Q: What does HSE06+D3 give for WSeS (space group P-3m1, trigonal)?
A: The cell volume is 106.9 Å³, the number of atoms in the cell is 6 and the volume per atom is 17.82 Å³.

Task: estimate the GGA-PBEsol result for Sc3AlN4 (space group P-43m, cubic).
Answer: volume of the conventional unit cell 105.7 Å³ and number of formula units Z 1

Q: What does r2SCAN+rVV10 give for Ba5(BO3)3Br (space group P63, hexagonal)?
A: The cell volume V is 651.2 Å³, the number of atoms in the cell is 36 and the volume per atom is 18.09 Å³.

Task: estimate the GGA-PBEsol result for ZrCo2As2 (space group I4/mmm, tetragonal).
Answer: cell volume 142.3 Å³ and number of atoms in the cell 10

Task: estimate the GGA-PBEsol result for Zr2MoO6 (space group C2/m, monoclinic).
Answer: unit cell volume (18 atoms) 200.3 Å³ and volume per atom 11.13 Å³

Q: What does MACE-MPA-0+D3(BJ) (machine-learned potential) give for BaSr2La3N3O3 (space group Cm, monoclinic)?
A: The conventional cell volume (Z = 2) is 442.0 Å³.

Q: What does r2SCAN meta-GGA give for MgCd2Te3 (space group P3m1, trigonal)?
A: The unit cell volume (6 atoms) is 208.5 Å³.

Q: What does r2SCAN meta-GGA give for MgCoIrSn (space group F-43m, cubic)?
A: The unit-cell volume (Z = 4) is 244.5 Å³.

Task: estimate the GGA-PBEsol result for PtCuAl (space group P3m1, trigonal).
Answer: unit-cell volume (3 atoms) 41.55 Å³ and volume per atom 13.85 Å³

Task: estimate the HSE06 hybrid DFT result for LaNiO6Br (space group P312) (remark: not the ground state; doubtful: two programs disagree under PBEsol).
Answer: conventional cell volume 113.1 Å³, number of formula units Z 1 and volume per atom 12.57 Å³

Task: estimate the AM05 result for NiSi2 (space group Fm-3m, cubic).
Answer: unit-cell volume (12 atoms) 155.5 Å³

Task: estimate the r2SCAN+rVV10 result for Ag2HgSe2 (space group C2/m).
Answer: unit cell volume 245.5 Å³ and number of atoms in the cell 10

Q: What does r2SCAN+rVV10 give for Y6TiBi2 (space group P-62m)?
A: The volume of the conventional unit cell is 264.7 Å³ and the number of atoms in the cell is 9.

Q: What does GGA-PBEsol give for BaInGe (space group C2/m, monoclinic)?
A: The unit cell volume (12 atoms) is 341.2 Å³.

Q: What does GGA-PBEsol give for Ni3Li (space group Pmm2, orthorhombic)?
A: The volume of the conventional unit cell is 41.71 Å³ and the number of atoms in the cell is 4.

Task: estimate the r2SCAN meta-GGA result for LiYCu2P2 (space group P-3m1, trigonal).
Answer: cell volume 89.70 Å³ and number of atoms in the cell 6

Task: estimate the r2SCAN meta-GGA result for Rh2FeAl (space group Fm-3m).
Answer: unit cell volume (Z = 4) 213.1 Å³

Q: What does r2SCAN+rVV10 give for BaAl2Ge2 (space group I4/mmm)?
A: The volume of the conventional unit cell (10 atoms) is 234.5 Å³ and the volume per atom is 23.45 Å³.

Task: estimate the MACE-MPA-0 (machine-learned potential) result for FePtNi6 (space group Pmm2, orthorhombic).
Answer: conventional cell volume 93.70 Å³ and number of formula units Z 1

Q: What does PBE+D3(BJ) give for Ag6O2ClBr (space group P4/mmm, tetragonal)?
A: The cell volume is 181.0 Å³, the number of formula units Z is 1 and the volume per atom is 18.10 Å³.

Task: estimate the SevenNet-l3i5 (machine-learned potential) result for SrVF6 (space group R-3m).
Answer: cell volume (hexagonal axes) 323.2 Å³ and number of formula units Z 3

Task: estimate the GGA-PBE result for Sc2AlGaN4 (space group Cm, monoclinic).
Answer: unit cell volume (16 atoms) 166.9 Å³

Task: estimate the r2SCAN meta-GGA result for TlGd(CO3)2 (space group C2/c, monoclinic).
Answer: cell volume V (40 atoms) 554.0 Å³ and volume per atom 13.85 Å³

Q: What does SevenNet-l3i5+D3(BJ) (machine-learned potential) give for Ba2ZrHfO6 (space group P4/mmm, tetragonal)?
A: The unit cell volume is 148.9 Å³, the number of atoms in the cell is 10 and the volume per atom is 14.89 Å³.